compound; symmetry; method; result
CoMnF6; R-3; HSE; "unit-cell volume (hexagonal axes) 303.6 Å³; number of atoms in the cell 24"
KInTe2; I4/mcm; r²SCAN; unit cell volume (Z = 4) 563.2 Å³
Na2Ga2GeS6; Fdd2; revTPSS; "unit-cell volume 2116 Å³; number of atoms in the cell 88"
SrMgPt2Ga4; Amm2; GGA-PBEsol; cell volume (16 atoms) 296.2 Å³
YCo3B2; P6/mmm; revPBE+D3; "unit cell volume (Z = 1) 62.88 Å³; volume per atom 10.48 Å³"
TaHf2S3Se3; Cm; r²SCAN+rVV10; volume of the unit cell (Z = 2) 408.4 Å³
NbFeNiIn; Imm2; MACE-MPA-0 (machine-learned potential); "volume of the unit cell 118.6 Å³; number of formula units Z 2; volume per atom 14.82 Å³"
Ni2CuGa; I-4m2; BEEF-vdW; "volume of the unit cell 96.18 Å³; number of atoms in the cell 8"